At the r²SCAN level, Mg6Ag3Zn (space group P21/m) shows a plasma frequency of 6.41 eV, a rms Fermi velocity of 10.5 ×10⁵ m/s, a resistivity times mean free path of 13.2 ×10⁻¹⁶ Ω m², a lowest plasma frequency of 5.94 eV, a highest plasma frequency of 6.86 eV and a resistivity times mean free path along best axis of 11.6 ×10⁻¹⁶ Ω m².
At the r2SCAN with HSE06 band edges level, interstitial O in α-TeO2 (space group P41212) (remark: further charges may be stable) shows a transition level above valence band (0/-2) of 1.69 eV and a transition level below conduction band (0/-2) of 2.47 eV.
According to r2SCAN shifted to the HSE06 gap, Cs2PtF6 (space group P-3m1) has an onset of direct absorption at 1 per μm of 5.12 eV, a calculated onset above band gap of 0.16 eV, an onset of direct absorption at 10 per μm of 7.33 eV, a direct absorption at 589 nm of 0.00 per μm and an efficiency of an ideal solar cell 0.5 μm thick by direct absorption of 0.0 %.
At the r²SCAN level, SrIr2As2 (space group I4/mmm) shows an electrons per atom (filled shells, Ir 5d) of 7.9, a band centre from the Fermi level (filled shells, Ir 5d) of -3.64 eV, an electrons per atom (filled shells, As 4s) of 1.7, a band centre from the Fermi level (filled shells, As 4s) of -12.30 eV, an electrons per atom (filled shells, As 4p) of 3.7 and a band centre from the Fermi level (filled shells, As 4p) of -4.91 eV.